First-principles data

We ran r2SCAN meta-GGA on Mo4Re2TaTi (R-3m, #166) and found that its unit cell volume (hexagonal axes) is 373.6 Å³ and its number of formula units Z is 3.

When SnSr6Ge2 (Immm, #71) is calculated with r2SCAN meta-GGA, the unit cell volume (36 atoms) is 1303 Å³.

We ran r2SCAN meta-GGA on MnRb2Br5 (P4/mmm, #123) and found that its unit cell volume is 287.4 Å³, its number of formula units Z is 1 and its volume per atom is 35.92 Å³.

When V4Ti4Sr7NaN16 (Cm, #8) is calculated with r2SCAN meta-GGA, the unit cell volume is 897.9 Å³ and the number of formula units Z is 2.